Simulation summary

| compound | space group | case | functional | remark | result | measured |
|---|---|---|---|---|---|---|
| LiTaO2 | P3m1 | P3m1 order with 38% unlike pairs | DFT-PBEsol | - | volume 9.9 Å³/atom | - |
| tetragonal Cu₄SnTe₄ | I4̄2m, no. 121 | - | DFT-r2SCAN | - | formation energy 0.00 eV/atom | - |
| B | Pnnm | at 300 K | DFT-r2SCAN | - | lattice thermal conductivity 40 W/(m K); isotopically pure lattice thermal conductivity 43 W/(m K); lattice thermal conductivity in 100 nm grains 16 W/(m K); lattice thermal diffusivity 15 mm²/s; isochoric heat capacity 2.68 MJ/(m³ K); heat capacity weighted anharmonic linewidth percent of frequency 0.62 | B (β-B, R-3m): thermal conductivity 27 W/(m K) |
| chalcopyrite ZnSiAs₂ | - | - | DFT-r2SCAN | - | band edge's slope at 300 K (valence edge at a fixed lattice) 0.10 meV/K; band edge's zero point shift (valence edge at a fixed lattice) 19 meV; band edge's shift at 300 K (valence edge at a fixed lattice) 39 meV | - |
| orthorhombic AgInTeSe | I2₁2₁2₁, no. 24 | neutral vacancy on the tellurium sublattice (V_Te), tellurium-rich environment | r²SCAN+rVV10 | - | formation energy 1.93 eV | - |
| hexagonal FeGe | P6/mmm | +3% biaxial strain in the (10-10) plane | DFT-r2SCAN | - | lowest optical phonon at the zone centre (negative if imaginary) 111.0 cm⁻¹ | - |
| Ge0.875Sn0.125/Si0.1875Ge0.71875Sn0.09375 on Si0.59Ge0.41(001) | - | - | HSE06 with spin–orbit coupling | - | hole barrier from the first layer into the second 0.238 eV; computed second layer's gap 0.486 eV | - |
| tetragonal Ba₂Ca₂BiSbS | I4mm, no. 107 | - | r²SCAN+rVV10 | - | electron density of states mass 0.33 m_e; effective density of conduction states at 300 K 4.8e+18 per cm³; distance to the next conduction band 0.70 eV; hole mass 0.45 m_e; hole density of states mass 1.5 m_e; effective density of valence states at 300 K 4.8e+19 per cm³ | - |
| La3TiAs5 | P63/mcm | - | r²SCAN with spin–orbit coupling | The undoped crystal's own electrons and holes change the coefficient by 10 μV/K or more up to 10²¹ per cm³ at 300 K, up to 10²¹ at 600 K and up to 10²¹ at 900 K, and the second set's often at heavier doping and lower temperature too. Those values hang on the overlap, and on giving electrons and holes the same relaxation time. r2SCAN can close a real gap. HSE06 gives these bands no gap | undoped Seebeck coefficient (a, 300 K) 29 μV/K; undoped Seebeck coefficient (a, 600 K) 49 μV/K; undoped Seebeck coefficient (a, 900 K) 56 μV/K; undoped Seebeck coefficient (c, 300 K) 11 μV/K; undoped Seebeck coefficient (c, 600 K) 16 μV/K; undoped Seebeck coefficient (c, 900 K) 20 μV/K | - |
| Sr5Co2F16 | Ccce | - | DFT-HSE06 | - | computed band gap 4.17 eV | - |
| triclinic Cs₈MnGa₇O₁₆(OH)₄ | P1, no. 1 | - | r²SCAN+rVV10 | - | formation energy -1.84 eV/atom | - |
| crystalline IrNb on amorphous Al2O3 | - | - | r²SCAN with HSE06 band edges | a learned potential made the glass; doubtful | hole barrier 3.986 eV | - |
| monoclinic Sc₂AlInO₆ | P2₁/c, no. 14 | - | MACE-MPA-0+D3(BJ) (machine-learned potential) | - | formation energy -3.08 eV/atom | - |
| Zr6SnSb | Amm2 | - | DFT-r2SCAN | - | interband ε2 (0.5 eV) 65; interband ε2 (0.75 eV) 49; interband ε2 (1 eV) 43; interband ε2 (1.25 eV) 30; interband ε2 (1.5 eV) 25; interband ε2 (2 eV) 23 | - |
| hexagonal C(0001) on top of MgBr₂(0001) | - | - | r²SCAN+rVV10 | this method failed a lab check: work of separation | work of separation 0.257 J/m² | - |
| BaSrCr2O8 | R-3 | - | DFT-r2SCAN | - | elastic constant (C15) -5.7 GPa | - |
| rhombohedral Bi₂S₃ | R3̄c, no. 167 | positive charge carriers (holes) | HSE06 with spin–orbit coupling | - | highest power factor over relaxation time (300 K) 5.1 ×10¹⁰ W/(m K² s); highest power factor over relaxation time (600 K) 12 ×10¹⁰ W/(m K² s); highest power factor over relaxation time (900 K) 19 ×10¹⁰ W/(m K² s) | - |
| junction between SiGe (Ge content 3.125%) and Ge, strained to Si (001) | - | - | HSE06 with spin–orbit coupling | - | electron barrier from the first layer into the second 0.385 eV; hole barrier from the first layer into the second -1.027 eV; computed first layer's gap 1.097 eV; computed second layer's gap 0.455 eV | - |
| monoclinic WB | C2/c, no. 15 | indium on the tungsten site (In_W), 1 of 14 replaced | r²SCAN+rVV10+SOC | - | density of states within about 0.4 eV of the Fermi level 0.354 states/eV per atom | - |
| La6SnP2Se3 | C2/m | - | r²SCAN+rVV10 | - | states at the Fermi level 0.35 per eV per atom | - |
| orthorhombic BiScO₄ | Cmmm, no. 65 | vacancy on the oxygen sublattice (V_O), 4g site at (0.31, 0, 0) | r²SCAN with HSE06 band edges | further charges may be stable | zero phonon line (hole capture at charge +1) 1.21 eV; relaxation energy (hole capture at charge +1) 0.86 eV; mean phonon energy (hole capture at charge +1) 45 meV; lower bound on the Huang Rhys factor (hole capture at charge +1) 19.3; classical barrier to nonradiative capture (hole capture at charge +1) 0.03 eV | - |
| monoclinic AgAuI₂Cl₂ | C2/c, no. 15 | - | r²SCAN+rVV10 shifted to the HSE06 gap | - | refractive index at 589 nm (at 12° from a) 2.89; refractive index at 589 nm (along b) 4.31; refractive index at 589 nm (at 36° from c) 5.03 | - |
| rhombohedral BiCrTe₂ | R3̄m, no. 166 | - | r²SCAN+rVV10 | - | shear modulus 12.3 GPa; Young's modulus 34.2 GPa; Poisson ratio 0.39; density 7.28 g/cm³; hydrostatic bulk modulus 47.5 GPa; universal anisotropy index 7.1 | - |
| trigonal La₄O₅Te | P3̄m1, no. 164 | - | DFT-r2SCAN | - | net magnetic moment 0.00 μB/atom | - |